Y₃Ni₈Pd [R3m, no. 160]
functional: r2SCAN
total magnetic moment per atom: 0.14 μB/atom

Ba₃MnNb₂O₉ [P3̄m1, no. 164]
functional: r²SCAN+U
mean linear CTE at 300 K: 9.9 ×10⁻⁶ K⁻¹
average linear CTE (300–1000 K): 10.8 ×10⁻⁶ K⁻¹
mean linear CTE at 300 K (full QHA): 10.5 ×10⁻⁶ K⁻¹
thermodynamic Gruneisen parameter (300 K): 1.70
isochoric temperature derivative of pressure at 300 K: 4.1 MPa/K
ZPE-induced relative change in equilibrium volume: 0.57 % of volume

BaIrPtGa₂ [P4/nmm, no. 129]
functional: r2SCAN
compression modulus: 93 GPa

Na₂Zn₂Si₂O₇ [Ama2, no. 40]
functional: r²SCANh
total magnetic moment per atom: 0.00 μB/atom

Ca₂La₂N₃ [C2/m, no. 12]
functional: r2SCAN
elastic stiffness constant C44: 38.6 GPa
elastic stiffness constant C55: 38.9 GPa
elastic stiffness constant C66: 44.5 GPa
elastic stiffness constant C15: 4.6 GPa
elastic stiffness constant C25: -3.0 GPa
elastic stiffness constant C35: -11.6 GPa

YHf₂Ga₉ [P4/mmm, no. 123]
functional: r2SCAN
plasma frequency: 5.85 eV
rms band velocity at the Fermi level: 8.55 ×10⁵ m/s
ρλ: 13.4 ×10⁻¹⁶ Ω m²
minimum plasma energy ħω_p: 5.85 eV
largest principal value of ω_p: 5.86 eV
electrical resistivity times electron mean free path (ρ·λ) for transport along the best axis: 13.2 ×10⁻¹⁶ Ω m²

Sr₃Ce₂ZrP₆ [C2/m, no. 12]
functional: HSE06
computed band gap: 0.74 eV

Mg₂ZnO₃ [I4/mmm, no. 139], +1% biaxial strain parallel to (100)
functional: PBEsol
cell volume per atom: 9.6 Å³ per atom

Al₂VBr₈ [C2/m, no. 12]
functional: r²SCAN+U+rVV10
convex hull distance ΔE_hull: 7 meV/atom
mass density: 3.72 g/cm³

ZnSb₂ [Pna2₁, no. 33]
functional: HSE06
enthalpy of formation: -0.11 eV per atom

β-Na₃AlF₆ [Immm, no. 71]
functional: r2SCAN
electric field gradient V_zz at Al: 0.148 ×10²¹ V/m²
aluminum electric field gradient (EFG) asymmetry parameter: 0.81
magnitude of C_Q(Al): 0.526 MHz
highest Al NQR frequency: 0.144 MHz

Co₂PtNi₂Al₃ [Cmmm, no. 65]
functional: mBEEF
electronic density of states near the Fermi level (within about 0.4 eV): 0.768 states/eV per atom